Simulation summary

Calculations on Ca5Mg (space group P-62m) with DFT (r2SCAN) yield a computed bandgap energy of 0.00 eV.

Calculations on tetragonal CdMg14O16Zn (space group P4/mmm) (temperature: 300, grain: 20, mass of: Cd, mass: 200.6) with Boltzmann equation in r2SCAN, with Cd's mass set to 200.6 yield a 4-phonon to total scattering rate ratio τ_4ph⁻¹/τ_tot⁻¹ for heat-carrying modes with one element's mass rescaled (phonon BTE, r2SCAN, 300 K) of 5.0 %, a mean free path Λ50 at which the normalized cumulative κ_lat reaches 0.5 (r²SCAN BTE, one element's mass modified, T = 300 K) of 140.0 nm, a BTE-calculated LTC along the a axis at 300 K using r2SCAN with one element assigned a different mass of 12.49 W/m-K, a κl,b (300 K, BTE, r2SCAN, mass substitution on one element) of 12.49 W/m-K, a r²SCAN Boltzmann transport lattice thermal conductivity κ_lat along c at 300 K with an artificial mass for one element of 13.68 W/m-K and a direction-averaged κL (20 nm grains, 300 K, r²SCAN phonon BTE, one element's mass changed) of 4.75 W/m-K.

With DFT (r2SCAN), we obtain for cubic Ba2AlNbO6 (barium aluminum niobate) (space group Fm-3m) (temperature: 300, grain: 20) a r2SCAN-BTE phonon thermal conductivity at 300 K, maximised over all directions of 8.66 W/m-K, a mean κ_lat at 300 K with no phonon–isotope scattering (r2SCAN phonon BTE) of 8.69 W/m-K, a fractional four-phonon contribution to the inverse lifetime of heat-carrying phonons at 300 K from Boltzmann transport theory at the r2SCAN level of 4.3 %, a thermal-conductivity-weighted median phonon mean free path at 300 K from r2SCAN BTE calculations of 42.2 nm, an aa component of the lattice thermal conductivity tensor at 300 K (BTE with r2SCAN force constants) of 8.66 W/m-K and a lattice thermal conductivity along the b axis at 300 K (BTE, r2SCAN) of 8.66 W/m-K.

With r2SCAN+U, we obtain for monoclinic Cl6In2Pu (space group P21/c) an atomic volume of 33.0 Å³ per atom.

Calculations on the (010) surface of Bi2MgO5 (space group Pbca) with DFT (r2SCAN) (remark: on (010), next to Bi and O) yield a r²SCAN co-adsorption energy of adjacent H2 fragments of 0.23 eV.

Calculations on orthorhombic CoSi2Ta (space group Cmcm) with DFT (r2SCAN) yield a computed bandgap energy of 0.00 eV.

Calculations on rhombohedral Co3Hf2Ru (space group R-3m) with DFT (r2SCAN) yield a saturation magnetic polarisation Js of 0.56 T and a spin polarisation P(EF) of -33 %.

With r2SCAN+rVV10, we obtain for orthorhombic As2Cs2Si (space group Ibam) a ΔE_hull of 0.0 meV/atom, a cohesive energy of the solid of 3.12 eV/atom and a ρ_calc of 4.22 g/cc.